formula & symmetry & theory & abs. cross section per particle volume (small sphere in water, 400–700 nm) [μm²/μm³] & abs. cross section per particle volume (small sphere in water, 700–1350 nm) [μm²/μm³] \\
\hline
Cu8Mg3Zr & P3m1 & r²SCAN & 18 & 3.2 \\